Computed values

gallium aluminum phosphide Ga5AlP6 (C222) by PET-OMat-S (machine-learned potential) → cell volume V (24 atoms) 500.9 Å³
molybdenum rhenium selenide MoReSe4 (P-6m2) by r²SCAN+D3(BJ) → unit cell volume 123.0 Å³, number of formula units Z 1
intermetallic TbFeAl2 (Cmcm) by r2SCAN → cell volume (Z = 4) 295.8 Å³
GaB4As3PSb (P1) by SG4 → unit cell volume (Z = 1) 153.5 Å³
cesium silver iodide CsAg2I3 (P21) by r²SCAN+rVV10 → conventional cell volume 437.0 Å³, number of atoms in the cell 12
LiAgIn2Se4 (Fmm2) by SevenNet-0 (machine-learned potential) → unit cell volume 891.4 Å³, number of formula units Z 4
BeLiBN2 (I-4m2) by r²SCAN+rVV10 → unit cell volume 93.60 Å³, number of atoms in the cell 10
PdGeS3 (C2/m) by rVV10 → unit-cell volume 440.4 Å³, number of formula units Z 4